crystal  symmetry  system  functional  remark  emission FWHM at room temperature for electron capture in charge state 0 [eV]
TeSe3O  P1  N on O's site, site 1a at 0.33 0.8 0.02  r2SCAN+rVV10 with HSE06 band edges  further charges may be stable  0.39